First-principles data

compound & symmetry & system & method & surface ionization potential [eV] \\
\hline
BaCa2V2O8 & P-3, trigonal & (10-11) slab & r²SCAN+U & 7.34 \\
NiS3O9 & Cc, monoclinic & (010) slab, outermost layer half a plane of Ni, subsurface O, from the bulk band edges & r²SCAN+U & 8.66 \\